Simulation summary

thallium antimony telluride (space group R3̄m)
functional: r2SCAN+rVV10
cell volume V (hexagonal axes, 12 atoms): 399.5 Å³

magnesium cadmium oxide MgCdO₂ (space group I4̄2d)
functional: r²SCAN
cell volume V: 221.4 Å³
number of atoms in the cell: 16